Computed values

hybrid DFT (HSE06) predicts that SnHfGe2O8 (Cm, monoclinic) has a unit cell volume of 288.4 Å³, a number of formula units Z of 2 and a volume per atom of 12.02 Å³.
DFT-PBEsol predicts that Sn6PdBa2 (P-3m1, trigonal) has a cell volume V of 247.8 Å³ and a number of atoms in the cell of 9.
r²SCAN+rVV10 gives platinum disulphide (PtS2) (P-3m1, trigonal) (remark: doubtful: it relaxed to a cell whose proportions differ from the given one's by over 8%) a volume of the unit cell of 56.00 Å³ and a number of formula units Z of 1.
DFT-PBE predicts that Cd4STe3 (Pm, monoclinic) has a volume of the conventional unit cell (8 atoms) of 255.8 Å³.
PET-OMat-S (machine-learned potential) predicts that CoLiCs2I6 (P-3m1, trigonal) has a volume of the unit cell of 414.3 Å³ and a number of formula units Z of 1.
TPSS gives Al5RuNbTi (P4/mmm, tetragonal) a volume of the unit cell of 122.6 Å³ and a number of formula units Z of 1.
DFT-PBEsol predicts that tantalum dioxide fluoride (TaO2F) (P4/mmm, tetragonal) has a cell volume V of 60.25 Å³ and a number of atoms in the cell of 4.
AM05 predicts that CsCl-type NiAl has a unit cell volume of 23.53 Å³ and a number of formula units Z of 1.
LAK gives dipotassium cyanamide (K2CN2) (C2/m, monoclinic) a unit cell volume (Z = 2) of 178.4 Å³.
DFT (r2SCAN) gives AlBa3O4F (I4/mcm, tetragonal) a unit cell volume of 600.9 Å³ and a number of atoms in the cell of 36.
PBE+D3 predicts that SnPbBr6 (R3, rhombohedral) has a cell volume V (hexagonal axes, Z = 3) of 832.9 Å³.
r²SCAN+rVV10 predicts that Zn3MgTeS3 (P3m1, trigonal) has a conventional cell volume of 178.0 Å³, a number of atoms in the cell of 8 and a volume per atom of 22.25 Å³.
DFT (r2SCAN) predicts that ZnMg4Sr5 (P4/mmm, tetragonal) has a volume of the conventional unit cell of 352.8 Å³ and a number of formula units Z of 1.
r²SCAN+rVV10 gives In2SbBi (P-4m2) a cell volume V (Z = 1) of 145.6 Å³.
rev-vdW-DF2 gives Pt2VSe6 (P-3m1, trigonal) a unit cell volume of 187.3 Å³, a number of atoms in the cell of 9 and a volume per atom of 20.81 Å³.
r²SCAN+D3(BJ)-ATM gives dititanium carbide (Ti2C) (Pnma, orthorhombic) a cell volume (Z = 4) of 157.3 Å³.